Calculated properties

When CaSeO3 (Pnma) is calculated with r2SCAN meta-GGA, the vibrational entropy (50 K) is 8.0 J/(mol K), the vibrational entropy (100 K) is 29.5 J/(mol K), the vibrational entropy (200 K) is 73.5 J/(mol K), the vibrational entropy (298 K) is 109.0 J/(mol K), the vibrational entropy (600 K) is 184.0 J/(mol K) and the vibrational entropy (1000 K) is 245.0 J/(mol K).
When Mn3Rh4Si (#139) is calculated with r2SCAN meta-GGA, the energy above hull is 0.0 meV/atom, the cohesive energy is 5.14 eV/atom, the states at Fermi level is 0.54 per eV per atom, the unenhanced Sommerfeld coefficient is 10.08 mJ/(mol K²) and the density is 9.28 g/cm³.
When a HfFeNiSi2(100) slab (#119) (5.5 Å film) is calculated with PBEsol+DMFT, the electronic heat capacity coefficient γ is 22.415 mJ/(mol K²).
We ran r2SCAN+U on CuMg6MnO8 (#123) and found that its energy above hull is 66 meV/atom, its states at Fermi level is 0.12 per eV per atom, its unenhanced Sommerfeld coefficient is 4.5 mJ/(mol K²) and its density is 4.28 g/cm³.
We ran r2SCAN meta-GGA on Ni13In9 with 4 of 13 Ni atoms replaced by Fe and 4 of 9 In atoms by Zn (remark: it fails the test of stability) and found that its volume change on forming from the elements is -8.42 %, its heat of formation is -0.0543 eV/atom and its energy above competing phases is 0.13 eV/atom.
We ran r2SCAN+rVV10 on a-Hf-Zr-Al-Ti-O (cation ratio Hf:Zr:Al:Ti = 51:25:14:10) (remark: a learned potential made the glass) and found that its vibrational entropy at 300 K is 2.24 k_B per atom and its zero-point energy is 71.4 meV/atom.
We ran r2SCAN meta-GGA on ZrRh2In2 (#164) and found that its energy above hull is 74 meV/atom, its cohesive energy is 4.91 eV/atom, its states at Fermi level is 0.65 per eV per atom, its unenhanced Sommerfeld coefficient is 7.70 mJ/(mol K²) and its density is 8.98 g/cm³.
When ZrPdGe (#36) is calculated with PBEsol+DMFT, the electronic heat capacity coefficient γ is 2.250 mJ/(mol K²).
We ran r2SCAN meta-GGA on AgCu2GaS4 (#31) and found that its energy above hull is 51 meV/atom, its cohesive energy is 3.58 eV/atom, its states at Fermi level is 0.75 per eV per atom, its unenhanced Sommerfeld coefficient is 14.24 mJ/(mol K²) and its density is 4.67 g/cm³.
When NaH2AsO4·H2O (P21/m) is calculated with r2SCAN+rVV10, the vibrational entropy (50 K) is 15 J/(mol K), the vibrational entropy (100 K) is 50 J/(mol K), the vibrational entropy (200 K) is 117 J/(mol K), the vibrational entropy (298 K) is 172 J/(mol K), the vibrational entropy (600 K) is 297 J/(mol K) and the vibrational entropy (1000 K) is 409 J/(mol K).
We ran r2SCAN meta-GGA on amorphous Ta40W40Si20 (remark: a learned potential made the glass) and found that its vibrational entropy at 300 K is 4.17 k_B per atom and its zero-point energy is 32.3 meV/atom.
We ran r2SCAN meta-GGA on FeRhIr2 (#12) and found that its energy above hull is 19 meV/atom, its cohesive energy is 6.20 eV/atom, its states at Fermi level is 0.78 per eV per atom, its unenhanced Sommerfeld coefficient is 7.32 mJ/(mol K²), its density is 16.49 g/cm³ and its formation energy with spin-orbit coupling is -0.115 eV/atom.